Simulation summary

Task: estimate the r2SCAN+rVV10 result for Mo(110) grown on LaGaO3(001) (remark: this method failed a lab check: work of separation).
Answer: work of separation 2.39 J/m²

Q: What does r2SCAN+rVV10 give for amorphous 27.9Sc2O3–27.1Al2O3–45HfO2 (mol%) (remark: a learned potential made the glass)?
A: The density is 5.53 g/cm³.

Task: estimate the HSE result for LaRu2Si2N [I4/mmm, tetragonal].
Answer: lowest optical phonon at the zone centre (negative if imaginary) 52.54 cm⁻¹

Task: estimate the r2SCAN+rVV10 result for NdSe2(10-2) grown on BaCu2Se2(001).
Answer: work of separation 1.55 J/m², shortest distance across 2.33 Å and interface dipole -0.249 eV